r2SCAN+rVV10 run on Rb3Y3PuS8 (R-3m) finished: energy above hull (E_hull) = 16 meV/atom, cohesive energy Ec = 5.02 eV/atom, density = 3.95 g cm⁻³, SOC-corrected formation energy = -2.102 eV/atom
r²SCAN run on CuIn5S8 (C2) finished: energy above hull (E_hull) = 37 meV/atom, cohesive energy Ec = 3.52 eV/atom, density = 4.26 g cm⁻³ [experiment: Cu0.5In2.5S4 (alloy, spinel, Fd-3m): density = 4.85 g/cm³ (X-ray density)]
r2SCAN+rVV10 run on CsRb2InI4 (P2/m) finished: energy above hull (E_hull) = 43 meV/atom, cohesive energy Ec = 2.76 eV/atom, density = 3.94 g cm⁻³, SOC-corrected formation energy = -1.378 eV/atom
r2SCAN+rVV10 run on Tl2PuSe3 (C2/m) finished: energy above hull (E_hull) = 15 meV/atom, cohesive energy Ec = 3.80 eV/atom, density = 8.26 g cm⁻³, SOC-corrected formation energy = -1.012 eV/atom
r2SCAN+U run on MgFe2PaO6 (R3) finished: energy above hull (E_hull) = 76 meV/atom, density = 6.58 g cm⁻³, SOC-corrected formation energy = -2.658 eV/atom
r2SCAN+rVV10 run on Cs2SrSnBr6 (P4/mmm) finished: energy above hull (E_hull) = 34 meV/atom, cohesive energy Ec = 3.38 eV/atom, density = 3.94 g cm⁻³, SOC-corrected formation energy = -1.790 eV/atom
r²SCAN run on Ag3B5O9 (P2_12_12_1) finished: energy above hull (E_hull) = 0.0 meV/atom, cohesive energy Ec = 5.79 eV/atom, density = 4.96 g cm⁻³
r2SCAN+rVV10 run on K2SnSb2Se6 (P-3) finished: energy above hull (E_hull) = 8 meV/atom, cohesive energy Ec = 3.17 eV/atom, density = 4.56 g cm⁻³, SOC-corrected formation energy = -0.705 eV/atom
r2SCAN+U run on CsMn(NO2)3 (R3) finished: energy above hull (E_hull) = 201 meV/atom, density = 3.53 g cm⁻³
r²SCAN run on perovskite NaMgH3 finished: energy above hull (E_hull) = 0.0 meV/atom, cohesive energy Ec = 2.26 eV/atom, density = 1.52 g cm⁻³
r²SCAN run on K3LuGe2O7 (P6_3/mmc) finished: energy above hull (E_hull) = 0.0 meV/atom, cohesive energy Ec = 4.99 eV/atom, density = 4.18 g cm⁻³
r²SCAN run on Ce2RhSi3 (P6/mmm) finished: energy above hull (E_hull) = 0.0 meV/atom, cohesive energy Ec = 5.52 eV/atom, density = 6.29 g cm⁻³
r2SCAN+rVV10 run on PbGaO2Cl (P21/m) finished: energy above hull (E_hull) = 125 meV/atom, cohesive energy Ec = 4.30 eV/atom, density = 6.22 g cm⁻³, SOC-corrected formation energy = -1.612 eV/atom
r2SCAN+rVV10 run on Ca4GeI4 (C2/m) finished: energy above hull (E_hull) = 0.0 meV/atom, cohesive energy Ec = 3.59 eV/atom, density = 3.93 g cm⁻³, SOC-corrected formation energy = -1.491 eV/atom
r2SCAN+U run on FePO4·2H2O (P2_1/c) finished: energy above hull (E_hull) = 0.0 meV/atom, density = 2.73 g cm⁻³ [experiment: density = 2.74 g/cm³ (phosphosiderite)]
r²SCAN run on TlPaF6 (R-3m) finished: energy above hull (E_hull) = 62 meV/atom, cohesive energy Ec = 5.24 eV/atom, density = 6.10 g cm⁻³, SOC-corrected formation energy = -3.518 eV/atom